First-principles data

| formula | theory | remark | gate electrode EWF [eV] |
|---|---|---|---|
| interface between crystalline TaVC2 and a-HfSiO4, with 7 interfacial O atoms per nm² | DFT-r2SCAN | a learned potential made the glass; this method failed its lab check | 4.308 |